DFT results

Ba₃MgSi₂O₈ in P-3, #147
functional: r2SCAN
constant-volume specific heat capacity at 298 K: 0.420 J g⁻¹ K⁻¹

BaAl(BO₃)F₂ in P-62c, #190
functional: r2SCAN
constant-volume specific heat capacity at 298 K: 0.528 J g⁻¹ K⁻¹

CaGeSeO6 in P312
functional: r2SCAN
constant-volume specific heat capacity at 298 K: 0.544 J g⁻¹ K⁻¹

BiAlO₃ in Pcca, #54
functional: r2SCAN
constant-volume specific heat capacity at 298 K: 0.328 J g⁻¹ K⁻¹